With r2SCAN+rVV10, we obtain for Y$_{3}$Zr$_{2}$Sb$_{3}$ (space group P6$_{3}$/mcm) a magnetic moment of 0.00 μB/formula unit. With DFT-HSE06, we obtain for Mg$_{8}$Mo$_{16}$PoO$_{55}$ (space group P1) a magnetic moment of 0.00 μB/formula unit.